ScZr₅N₄ (scandium zirconium nitride) in C2/m, No. 12 by r²SCAN -> total spin moment 0.00 μB per formula unit
Ti₄GaC₃ (titanium gallium carbide) in P6₃/mmc, No. 194 by r²SCAN -> magnetic moment 0.00 μB/formula unit
YZr2Sn in P4/mmm by r²SCAN -> net magnetic moment 0.00 μB/formula unit
ThRhGeSi₂ in I4mm, No. 107 by r²SCAN -> total spin moment 0.00 μB/formula unit
Ni₃MnO₆ (nickel manganese oxide) in R3, No. 146 by r2SCAN+U -> magnetic moment per formula unit 1.0 μB
Fe₂RuPd intermetallic in P4/mmm, No. 123 by PBEsol (remark: not the ground state) -> magnetic moment 4.78 μB per formula unit
ZrNi₄Sn intermetallic in F4̄3m, No. 216 by PBEsol -> magnetic moment per formula unit 0.00 μB
C3A in R3̄, No. 148 by r²SCAN -> magnetic moment per formula unit 0.00 μB
CuNiFeF₆ (copper nickel iron fluoride) in P4₂nm, No. 102 by r2SCAN+U -> magnetic moment 3.00 μB per formula unit
KGeTaO₅ in P2₁/c, No. 14 by r²SCAN -> total spin moment 0.00 μB per formula unit
α-NaFeO2-type SrHfN2 in R-3m by r2SCAN+rVV10 -> total magnetic moment per formula unit 0.00 μB
potassium azide in C2/m, No. 12 by r2SCAN+rVV10 -> magnetic moment per formula unit 0.00 μB
Cs₂WO₂Cl₄ in Imm2, No. 44 by r²SCAN -> magnetic moment 0.00 μB per formula unit
CrFe₄Ga intermetallic in Imma, No. 74 by r²SCAN -> magnetic moment per formula unit 7.5 μB
LaYAu2 in Amm2 by r²SCAN -> magnetic moment per formula unit 0.00 μB
CuF2 in P42/mnm by r2SCAN+D3(BJ)-ATM (remark: other calculations of this phase find no net moment) -> net magnetic moment 1.00 μB/formula unit